Simulation summary

| Compound | Space group | System | Method | Remark | Result | measured |
|---|---|---|---|---|---|---|
| orthorhombic Mg₂HgZnSeTe₃ | Amm2 | - | LDA | doubtful: it includes the strain energy of another functional's geometry | energy relative to the Pmm2 order -23.63 meV/atom | - |
| triclinic K₂Cu₃FeF₁₂ | P1 | - | r2SCAN+U | - | volume 15.0 Å³/atom | - |
| monoclinic Sc₆SbAs₂Te₃ | C2/m | - | r2SCAN | - | states at the Fermi level per eV per atom of its element (Te 5p) 0.062 | - |
| CdAs2 | P-3m1 | - | LDA | - | volume 20.8 Å³/atom | - |
| tetragonal U₃Si | - | - | revTPSS | - | lattice constant a 5.890 Å; lattice constant c 8.473 Å | a = 6.03, c = 8.696 Å (δ, tetragonal) |
| monoclinic Sr₃AuGa | C2/m | - | r2SCAN | - | field gradient Vzz (Ga) 6.83 ×10²¹ V/m²; field gradient's asymmetry (Ga) 0.77; quadrupole coupling size (Ga) 28.2 MHz; highest NQR line (Ga) 15.5 MHz | - |
| monoclinic Ca₂ScWO₆ | P2₁/c | - | r2SCAN+U | without LO-TO splitting | top optical phonon 806 cm-1 | - |
| orthorhombic EuCr₂B₆ | Immm | - | r2SCAN | - | electrons per atom (filled shells, B 2p) 2.4; band centre from the Fermi level (filled shells, B 2p) -4.91 eV | - |
| Na2Cr2PaS6 | C2/m | - | r2SCAN | - | quadrupole coupling size (Cr) 4.62 MHz; highest NQR line (Cr) 2.35 MHz | - |
| triclinic La₆Sn₂Te₃S | P1̄ | Sr dopant on a La site (next to 2 S, 1 Sn and 3 Te), 1/18 substitution | HSE06 | - | density of states within about 0.4 eV of the Fermi level 0.301 states/eV per atom | - |
| monoclinic BaMo₂O₃(PO₄)(P₂O₇) | Cc | - | r2SCAN+U | the magnetic order is undecided | largest atomic moment 0.40 μB; magnetisation 0.04 T; lead of parallel spins over the best other order -1 meV per magnetic atom | - |
| trigonal ScZrN | P3m1 | - | r2SCAN | - | quadrupole coupling size (Zr) 15.2 MHz; highest NQR line (Zr) 4.55 MHz; field gradient Vzz (N) -0.14 ×10²¹ V/m²; field gradient's asymmetry (N) 0.00; quadrupole coupling size (N) 0.071 MHz; highest NQR line (N) 0.053 MHz | - |
| tetragonal NbSiAs | P4/nmm | using the NbSiSb cell parameters | r2SCAN | - | lowest optical phonon at the zone centre (negative if imaginary) 87.86 cm⁻¹ | - |
| orthorhombic Ca₂SnSe₄ | Pbam | - | r2SCAN+rVV10 shifted to the HSE06 gap | - | calculated onset above band gap 0.50 eV; onset of direct absorption at 10 per μm 2.14 eV; direct absorption at 589 nm 9.2 per μm; efficiency of an ideal solar cell 0.5 μm thick by direct absorption 17.1 % | - |
| rhombohedral Pr(HCO₂)₃ | R3m | - | r2SCAN | - | largest shear thickness coupling k2 4.5 %; largest clamped film e31f 0.39 C/m²; largest harvesting figure 2.3 GPa | - |
| FrSm2CuS4 | Cmcm | - | r2SCAN+rVV10 | - | mean electron mass 0.61 m_e | - |
| triclinic Nd₇O₅(SeO₃)₄Cl₃ | P1̄ | - | r2SCAN | - | electron mass (at 7° from b) 2.3 m_e; electron mass (at 7° from the normal to the bc plane) 15 m_e; electron mass (at 2° from c) 24 m_e | - |
| Cu15Ta3Nb2S20 | P-42m | - | r2SCAN | - | energy above hull 0.0 meV/atom; cohesive energy 4.57 eV/atom; density 4.66 g/cm³; formation energy with spin-orbit coupling -0.718 eV/atom; cohesive energy with spin-orbit coupling 4.52 eV/atom | - |
| orthorhombic SrSe₂ | Pnma | - | r2SCAN+rVV10 | - | electrons per atom (filled shells, Se 4p) 4.7; band centre from the valence band top (filled shells, Se 4p) -2.26 eV | - |
| trigonal Sc₃PdPt₂ | P3̄m1 | - | r2SCAN | - | states at the Fermi level per eV per atom of its element (Sc 3d) 0.55; states at the Fermi level per eV per atom of its element (Pd 4d) 0.24; states at the Fermi level per eV per atom of its element (Pt 5d) 0.21 | - |
| monoclinic C₁₁H₂₀Cl₃NO₃ | P2₁ | - | r2SCAN+rVV10 | - | hole mass (along b) 2.7 m_e | - |
| cubic PdCuZnGa | F4̄3m | - | r2SCAN | - | unscreened plasma energy of free electrons 8.83 eV; lowest plasmon 2.29 eV; width of clear window above plasmon 0.00 eV; plasmonic quality −ε1/ε2 at 633 nm 5.9; sunlight absorbed by an opaque piece 22 %; daylight through a 10 nm film 66 % | - |
| monoclinic Sc₂RuSi₂ | C2/m | - | r2SCAN | metallic, and in good metals electrons carry most of the heat | electronic thermal conductivity by Wiedemann Franz at 300 K 7.0 W/(m K); bulk over shear modulus 1.70; longitudinal sound speed 6.93 km/s; transverse sound speed 3.98 km/s; mean sound speed 4.42 km/s; Debye temperature 510 K; minimum lattice thermal conductivity 1.2 W/(m K) | - |
| rhombohedral K₂W(O₂)₄ | R3̄c | - | r2SCAN | - | mean electron mass 28.00 m_e | - |